First-principles data

RaAlSi₄O₃N₅ (No. 36); r2SCAN meta-GGA; cell volume 730.8 Å³; number of atoms in the cell 56; volume per atom 13.05 Å³
Sc₃Si₆N₁₁ (No. 100); DFT (PBEsol); unit cell volume (Z = 2) 452.5 Å³
Sr2ZrTiO6 (Fm-3m); DFT (PBEsol); unit cell volume 520.6 Å³; number of formula units Z 4
ordered Ba₂Si₀.₅Ge₀.₅Te₄ (No. 6); SCAN+rVV10; volume of the unit cell 527.3 Å³; number of atoms in the cell 14
delta-Ga₂O₃; r2SCAN meta-GGA; volume of the unit cell (Z = 16) 795.2 Å³
La₂Pt₂Ga₃Ge₃ (No. 5); DFT (PBEsol); cell volume V (20 atoms) 395.6 Å³
PbIn₂Te₄ (No. 166); r2SCAN+rVV10; cell volume V (hexagonal axes) 676.2 Å³; number of formula units Z 3
LiPb₂NpTe₄ (No. 10); r2SCAN+rVV10; volume of the conventional unit cell 258.6 Å³; number of atoms in the cell 8
Cu₃SSe₂ (No. 63); r2SCAN meta-GGA; cell volume 443.9 Å³; number of formula units Z 4
Mg₂RhIn (No. 63); r2SCAN meta-GGA; unit cell volume 282.3 Å³; number of atoms in the cell 16; volume per atom 17.65 Å³
Tm6C3Te2 (C2/m); r2SCAN+rVV10; cell volume (Z = 2) 482.7 Å³
CoNi₃Si₈ (No. 65); r2SCAN meta-GGA; unit cell volume 306.1 Å³; number of atoms in the cell 24; volume per atom 12.75 Å³
CsClF₂ (No. 194); WC; cell volume V 240.4 Å³; number of atoms in the cell 8
D022 VPt₃; MEAM (force field); unit cell volume (8 atoms) 115.9 Å³
Rb3SrCe2S6 (C2/m); r2SCAN+rVV10; unit cell volume (24 atoms) 703.9 Å³
ordered Sn₀.₆₂₅Si₀.₃₇₅ (No. 6); HSE06 hybrid DFT; conventional cell volume 231.4 Å³; number of atoms in the cell 8